- K3HgZn2F9 (P-3m1): DFT (r2SCAN) hole mass (in the ab plane) 1.2 m_e, hole mass (along c) 1.1 m_e
- Ho2LuN3 (P-3m1): DFT (r2SCAN) hole mass (in the ab plane) 0.46 m_e, hole mass (along c) 0.48 m_e
- calcium magnesium silicide (Pnma): DFT (r2SCAN) hole mass (along a) 0.17 m_e, hole mass (along c) 0.51 m_e, hole mass (along b) 0.96 m_e
- K3PmHo2S6 (C2/m): r²SCAN+rVV10 hole mass (along a) 0.64 m_e, hole mass (along b) 0.64 m_e, hole mass (normal to the ab plane) 3.6 m_e
- yttrium oxyfluoride (Pbca): DFT (r2SCAN) hole mass (along a) 0.76 m_e, hole mass (along c) 3.6 m_e, hole mass (along b) 24 m_e
- Rb2Na2HgAs2 (R-3m): r²SCAN+rVV10 hole mass (in the ab plane) 2.6 m_e, hole mass (along c) 1.6 m_e
- Br2F5 (P-1): r²SCAN+rVV10 hole mass (at 3° from [110]) 2.1 m_e, hole mass (at 4° from the normal to the ab plane) 7.4 m_e, hole mass (at 14° from [1−10]) 32 m_e
- YAsP4 (P21/m): DFT (r2SCAN) hole mass (at 19° from a) 0.61 m_e, hole mass (along b) 1.1 m_e, hole mass (at 19° from the normal to the ab plane) 1.6 m_e
- Hf15SiO32 (P1): DFT (r2SCAN) hole mass (normal to the bc plane) 2.7 m_e, hole mass (along b) 44 m_e
- sodium superoxide (Pbca): DFT (r2SCAN) hole mass (along a) 4.1 m_e, hole mass (along b) 5.6 m_e, hole mass (along c) 6.0 m_e
- PuNBr (P4/nmm): r²SCAN+rVV10 hole mass (in the ab plane) 3.6 m_e, hole mass (along c) 20 m_e
- K3NbF8 (P63mc): DFT (r2SCAN) hole mass (along c) 1.6 m_e
- KPaO2S (P4mm): DFT (r2SCAN) hole mass (in the ab plane) 1.2 m_e, hole mass (along c) 1.7 m_e
- InGa2N3 (Cmc21): DFT (r2SCAN) hole mass (along a) 1.4 m_e, hole mass (along b) 1.4 m_e, hole mass (along c) 1.8 m_e
- Sr2ZnRhO6 (R-3): DFT (r2SCAN) hole mass (in the ab plane) 2.5 m_e, hole mass (along c) 2.0 m_e
- CsBaCrH6 (P3m1): DFT (r2SCAN) hole mass (along c) 32 m_e